Computed values

Within r²SCAN, rhombohedral GaAl₃PSb₃ (space group R3m) is found to have a unit cell volume (hexagonal axes, 24 atoms) of 651.3 Å³ and a volume per atom of 27.14 Å³.
Within r2SCANh, monoclinic Li₃TaO₄ (trilithium tantalate) (space group P2/c) is found to have a unit cell volume of 443.5 Å³ and a number of atoms in the cell of 48.
Within SevenNet-l3i5 (machine-learned potential), YAuOS (space group R-3m) is found to have a unit cell volume (hexagonal axes) of 430.1 Å³ and a number of atoms in the cell of 24.
Within r2SCAN+rVV10, triclinic C₁₀H₇ClN₄O₇ (space group P-1) is found to have a unit cell volume of 609.0 Å³, a number of atoms in the cell of 58 and a volume per atom of 10.50 Å³.
Within HSE06, tetragonal Ag₂CuPS₄ (space group I-4) is found to have a unit cell volume (Z = 2) of 325.3 Å³.
cubic Ba₂TiSnO₆ (space group Fm-3m) was studied in PET-OMAD-S (machine-learned potential), where its unit cell volume equals 531.5 Å³, its number of formula units Z equals 4 and its volume per atom equals 13.29 Å³.
cubic Pd₂ZrGa (space group Fm-3m) was studied in r²SCAN, where its unit cell volume equals 263.7 Å³ and its number of formula units Z equals 4.
AgHf2(PO4)3 (space group R-3c) was studied in r²SCAN, where its unit cell volume (hexagonal axes) equals 1535 Å³ and its number of formula units Z equals 6.
orthorhombic Ba₆Tl₅ (space group Immm) was studied in r²SCAN, where its unit cell volume equals 928.4 Å³ and its number of formula units Z equals 2.
Within PBE, orthorhombic HfZrCN (space group Pmn2₁) is found to have a unit cell volume of 99.32 Å³ and a number of atoms in the cell of 8.
tetragonal KAu₄In₄ (space group I4/m) was studied in r2SCAN+rVV10, where its unit cell volume equals 461.0 Å³ and its number of atoms in the cell equals 18.
Within r²SCAN, FeB-type titanium monoboride is found to have a unit cell volume of 84.74 Å³, a number of formula units Z of 4 and a volume per atom of 10.59 Å³.
orthorhombic IrPdB (space group Fdd2) was studied in r²SCAN, where its unit cell volume (48 atoms) equals 594.2 Å³.
hexagonal GeNb₃S₆ (space group P6₃22) was studied in r²SCAN, where its unit cell volume equals 396.8 Å³ and its number of formula units Z equals 2.
trigonal Ga₂SeS (space group P3m1) was studied in r2SCAN+D4, where its unit cell volume (8 atoms) equals 184.7 Å³.
tetragonal RaCu₁₆Hg₇Ge₈S₃₂ (space group P-42m) was studied in r2SCANh, where its unit cell volume (Z = 1) equals 1293 Å³ and its volume per atom equals 20.21 Å³.
Within PBEsol, trigonal InBNP (space group P3m1) is found to have a unit cell volume of 54.83 Å³ and a number of atoms in the cell of 4.
Within PBEsol, orthorhombic In₂Ge₂Ga₂Te₃Se₃ (space group Amm2) is found to have a unit cell volume (24 atoms) of 591.2 Å³ and a volume per atom of 24.63 Å³.
Within r²SCAN, monoclinic MgZnSi₂N₄ (space group Pc) is found to have a unit cell volume of 166.9 Å³ and a number of formula units Z of 2.
Within r2SCAN+rVV10, PdIBr (space group P21/c) is found to have a unit cell volume of 345.4 Å³, a number of atoms in the cell of 12 and a volume per atom of 28.78 Å³.
Within r²SCAN, trigonal ScGeSbO₆ (space group P321) is found to have a unit cell volume of 289.7 Å³ and a number of formula units Z of 3.
Within SevenNet-l3i5 (machine-learned potential), monoclinic Li₃AlGa₂S₆ (space group Cm) is found to have a unit cell volume of 435.2 Å³, a number of formula units Z of 2 and a volume per atom of 18.14 Å³.
Within LDA, monoclinic Mg₅ZnO₆ (space group C2/m) is found to have a unit cell volume (24 atoms) of 222.8 Å³.
trigonal PbCdSeTe (space group P3m1) was studied in PET-OMat-S (machine-learned potential), where its unit cell volume equals 155.3 Å³ and its number of atoms in the cell equals 4.